TiCuSb [F-43m, cubic] by r²SCAN+rVV10 → volume of the conventional unit cell (12 atoms) 222.8 Å³
Nb6Mo5Co [Immm, orthorhombic] by SOGGA11 → cell volume 387.6 Å³, number of atoms in the cell 24, volume per atom 16.15 Å³
LaRh2Zn5 [Immm, orthorhombic] by PET-MAD-S 1.6 (machine-learned potential) → unit cell volume 281.0 Å³, number of formula units Z 2
Ti4V2CN5 [P3m1, trigonal] by r²SCAN → volume of the conventional unit cell 111.0 Å³, number of formula units Z 1
FeGaGe [P4/nmm, tetragonal] by r²SCAN+rVV10 → unit cell volume (6 atoms) 88.98 Å³, volume per atom 14.83 Å³
CdSiO3 (cadmium metasilicate) [I41/a, tetragonal] by r²SCAN → cell volume 1734 Å³, number of formula units Z 32, volume per atom 10.84 Å³
ordered Zr0.5Ti0.5O2 [I-4m2, tetragonal] by PET-MAD-S 1.6 (machine-learned potential) → unit cell volume 154.2 Å³, number of atoms in the cell 12
BaMg2AuAg [Fmm2, orthorhombic] by GGA-PBEsol → unit cell volume (20 atoms) 500.4 Å³
Co(BC4N4)2·2H2O [C2] by r²SCAN+rVV10 → unit cell volume 1333 Å³, number of atoms in the cell 100
WGa9 [Pbam, orthorhombic] by r²SCAN → volume of the unit cell 1438 Å³, number of formula units Z 8
K6NbSbSe8 [R3, rhombohedral] by GGA-PBEsol → unit cell volume (hexagonal axes) 1505 Å³, number of atoms in the cell 48, volume per atom 31.35 Å³
MgCd2Cl6 [C2/m, monoclinic] by r²SCAN+D3(BJ) → cell volume 432.2 Å³, number of formula units Z 2, volume per atom 24.01 Å³
Hf4GaSi [I422, tetragonal] by OFR2 → conventional cell volume (12 atoms) 224.0 Å³
Tl2TeI6 [P21/c, monoclinic] by optB88-vdW → volume of the conventional unit cell 737.8 Å³, number of atoms in the cell 18, volume per atom 40.99 Å³
Rh3Ga [Fm-3m] by DFT-LDA (remark: doubtful) → unit-cell volume 217.8 Å³, number of formula units Z 4
LiCa3Bi2H [Pnma, orthorhombic] by r²SCAN+rVV10 → volume of the conventional unit cell (28 atoms) 695.5 Å³
3R-tungsten diselenide [R3m, rhombohedral] by GFN1-xTB (tight binding) (remark: doubtful: it relaxed to a cell whose proportions differ from the given one's by over 8%) → cell volume V (hexagonal axes) 168.7 Å³, number of atoms in the cell 9
CoAu2In [Pmmm] by DFT-LDA → cell volume (Z = 1) 61.92 Å³, volume per atom 15.48 Å³
Zr2NTe [P4/mmm, tetragonal] by SevenNet-0 (machine-learned potential) → volume of the unit cell (4 atoms) 76.85 Å³
TaCu3Po2Te2 [Cmm2, orthorhombic] by r²SCAN+D4 → volume of the conventional unit cell (16 atoms) 428.6 Å³
FeAu(CO3)2 [P-1, triclinic] by r²SCANh → volume of the unit cell (10 atoms) 118.5 Å³
Co4Si3 [R-3, rhombohedral] by r²SCAN → volume of the unit cell (hexagonal axes) 440.6 Å³, number of atoms in the cell 42, volume per atom 10.49 Å³
NiAl [P213] by DFT-LDA → unit cell volume (Z = 4) 93.11 Å³
YPdZn4 [R3m, rhombohedral] by GGA-PBEsol → cell volume (hexagonal axes) 292.1 Å³, number of formula units Z 3
Sc4As3Se [Cmmm, orthorhombic] by r²SCAN → volume of the conventional unit cell 327.4 Å³, number of atoms in the cell 16
Ti3Ta2C4 [C2/m, monoclinic] by r²SCAN → unit cell volume 208.1 Å³, number of atoms in the cell 18, volume per atom 11.56 Å³
ScInSe2 [P63/mmc, hexagonal] by HSE03 → unit-cell volume (8 atoms) 204.1 Å³
VNbO4 [C2/c, monoclinic] by GGA-PBEsol → unit cell volume (Z = 4) 234.6 Å³
SrGaSnH [P3m1] by GGA-PBEsol → unit cell volume (4 atoms) 85.00 Å³, volume per atom 21.25 Å³
CaGa2Si2 [P-3m1, trigonal] by HSE → unit-cell volume 105.5 Å³, number of atoms in the cell 5
ZnAg2SiTe3S [P1, triclinic] by GGA-PBEsol → unit cell volume 212.0 Å³, number of atoms in the cell 8
4H-tin diselenide by vdW-DF-cx → unit cell volume 153.5 Å³, number of atoms in the cell 6